Calculated properties

CuAsSe (No. 60) by DFT-r2SCAN → F_vib including zero-point energy at 50 K 28 meV atom⁻¹, F_vib including zero-point energy at 100 K 23 meV atom⁻¹, F_vib including zero-point energy at 200 K 1 meV atom⁻¹, F_vib including zero-point energy at 298 K -31 meV atom⁻¹, F_vib including zero-point energy at 600 K -175 meV atom⁻¹, F_vib including zero-point energy at 1000 K -424 meV atom⁻¹
A15 Ta3Sn by DFT-r2SCAN → F_vib including zero-point energy at 50 K 23 meV atom⁻¹, F_vib including zero-point energy at 100 K 17 meV atom⁻¹, F_vib including zero-point energy at 200 K -7 meV atom⁻¹, F_vib including zero-point energy at 298 K -43 meV atom⁻¹, F_vib including zero-point energy at 600 K -197 meV atom⁻¹, F_vib including zero-point energy at 1000 K -461 meV atom⁻¹